First-principles data

With r2SCAN+U, we obtain for CrZr2O6 (space group P-1) a net moment of 2.00 μB/formula unit.
Calculations on Cu<sub>2</sub>Mo<sub>3</sub>Se<sub>4</sub> (space group No. 2) with r2SCAN meta-GGA yield a net moment of 0.00 μB/formula unit.
With DFT-LDA, we obtain for Mn<sub>4</sub>ScZr (space group No. 216) (remark: other calculations of this phase find no net moment) a net moment of 1.44 μB/formula unit.
Calculations on Ba<sub>3</sub>Mg<sub>2</sub>O<sub>14</sub>Si<sub>4</sub>Sr (space group No. 8) with r2SCAN meta-GGA yield a net moment of 0.00 μB/formula unit.